DFT results

crystal; symmetry; case; functional; remark; result
Zn15Mn2Ca2; No. 166; -; r2SCAN; -; DOS at the Fermi level 0.35 per eV per atom
indium arsenate; No. 88; -; r2SCAN; -; electron effective mass m* 0.24 m0
YCuMgTe3; P21/m; electrons; r2SCAN + SOC; The undoped crystal's own electrons and holes change the coefficient by 10 μV/K or more up to 10¹⁸ per cm³ at 600 K and up to 10¹⁹ at 900 K, and the second set's often at heavier doping and lower temperature too. Those values hang on the gap, and on giving electrons and holes the same relaxation time. r2SCAN usually makes a gap too narrow. HSE06 gives these bands a gap of 0.88 eV; "(S²σ/τ)_max at room temperature 4.2 ×10¹⁰ W/(m K² s); (S²σ/τ)_max at T = 600 K 12 ×10¹⁰ W/(m K² s); (S²σ/τ)_max at T = 900 K 22 ×10¹⁰ W/(m K² s)"
InMnRh2; No. 123; -; r2SCAN; -; "local magnetic moment on Rh 0.34 μ_B; local magnetic moment on Mn 4.07 μ_B; local magnetic moment on In -0.03 μ_B"
Ti3Ir; Immm; -; r2SCAN; -; "reflectance trough wavelength 400 nm; minimum reflectance of the dip 47 %"
Bi2MgSrBa; No. 36; -; HSE06 + SOC; -; "σaa/τ at zero doping and T = 300 K 0.0025 ×10¹⁸ per Ω m s; σaa/τ at zero doping and T = 600 K 0.17 ×10¹⁸ per Ω m s; σaa/τ at zero doping and T = 900 K 0.96 ×10¹⁸ per Ω m s; σb/τ (undoped, 600 K) 0.065 ×10¹⁸ per Ω m s; σb/τ (undoped, 900 K) 0.33 ×10¹⁸ per Ω m s"
melt-quenched amorphous ITO (In:Sn = 68:32); -; -; r2SCAN+rVV10; a learned potential made the glass; "constant-volume specific heat (harmonic approximation, 500 K) 0.421 J/g·K; constant-volume specific heat (harmonic approximation, 600 K) 0.434 J/g·K"
Pd2IrCoLa8; No. 10; -; r2SCAN; -; worst-axis ρ0λ 34.4 ×10⁻¹⁶ Ω m²